| Formula | Symmetry | Method | Average hole effective mass (G0W0) [m₀] |
|---|---|---|---|
| monoclinic Ga₇AlSb₄As₄ | Pm | G0W0 from r2SCAN, with spin-orbit coupling where it matters, averaged at 300 K, over all directions | 0.20 |